1. zinc-blende CdTe, +2.4% uniaxial strain along [110]: PBEsol density 5.785 g/cm³, mean distance to the nearest neighbour 2.813 Å, shortest distance from Cd to its first shell of neighbours 2.813 Å, longest distance from Cd to its first shell of neighbours 2.824 Å, mean transverse strain -0.832 %; vs lab value: unstrained CdTe (cubic, F-43m): density = 5.8544 g/cm³ (single crystal, 298 K)
2. Eu2SiO4 (Cmcm): r2SCAN density 6.34 g/cm³, cohesive energy 6.08 eV/atom, states at Fermi level 0.05 per eV per atom; vs lab value: Eu2SiO4 (monoclinic, P21/c): density = 6.67 g/cm³ (single crystal, 293 K)
3. Ir2NbAl (Fm-3m): PBE density 13.52 g/cm³, cohesive energy 6.78 eV/atom, states at Fermi level 1.59 per eV per atom
4. Hf1 Pt2 Sn1 (No. 225): r2SCAN density 15.86 g/cm³, mean distance to the nearest neighbour 2.859 Å, lattice constant a 6.602 Å, mean distance from the Pt site to its 8 nearest neighbours 2.859 Å